Crystal  Symmetry  Theory  Remark  Net moment per formula unit [μB]
NdSn2Pb  P4/mmm  DFT-LDA  another spin order may be lower  3.61
Li3Pd2CuH9  P4/mmm  DFT (r2SCAN)  -  0.00
defect chalcopyrite cadmium indium selenide  -  r2SCAN+rVV10  -  0.00
LiNiFeF6  Cm  DFT (PBE)  -  3.00
HfZr2MoO8  P-4m2  DFT-LDA  -  0.00
PdSe2I6  P-1  r2SCAN+rVV10  -  0.00
Mn4Zn3Pd  Im-3m  DFT-LDA  -  0.00
V10Si6P  P-31m  DFT (r2SCAN)  -  1.0
Gd4MgRu  F-43m  DFT (r2SCAN)  -  30.91
tetragonal calcium chloride  -  r2SCAN+rVV10  -  0.00
Ti4FeIr2Cu  R-3m  DFT (PBE)  another spin order may be lower  0.58
CrCoAs  P-62m  DFT (r2SCAN)  -  4.27
CaLaCrMoO6  Pc  DFT (r2SCAN)  -  1.0
MgPt(CN)2  P63/mmc  DFT (r2SCAN)  -  0.00
Ba2LaRuO6  Fm-3m  HISS  not the ground state  3.0
PbHo2S4  Pnma  r2SCAN+rVV10  4f moments left out  0.00
SnO(SO4)  C2/c  DFT (r2SCAN)  -  0.00
Hf5CuSb3  P63/mcm  DFT (r2SCAN)  -  0.00
CoCu5  P4/mmm  DFT (PBEsol)  another spin order may be lower  1.59
Pb2Mg(BO3)2  C2/c  DFT (r2SCAN)  -  0.00
SrCaCu2Al  Imm2  DFT (r2SCAN)  -  0.00
Lu2ScIn  P4/mmm  DFT (r2SCAN)  -  0.00
Fe2NiPtB4  Pm  DFT (r2SCAN)  another spin order may be lower  3.83
KNa2MnF6  P-3  r2SCAN+U  the magnetic order is undecided  4.0
ZnCo3O4  Pm  r2SCAN+U  -  0.00
Sn2MnSe3S3  Cm  rVV10  another spin order may be lower  2.94
KBi(SO4)2  P-3  DFT (r2SCAN)  -  0.00
FeO3  Pm-3m  r2SCAN+U  -  5.39
NaCaCoF6  P-31c  r2SCAN+U  the magnetic order is undecided  0.00
KRb3Ni2O4  Amm2  DFT (PBE)  another spin order may be lower  4.0
CuAu-I ordered InGaAs2  -  DFT (r2SCAN)  -  0.00
TiWFe4  F-43m  DFT (r2SCAN)  -  8.91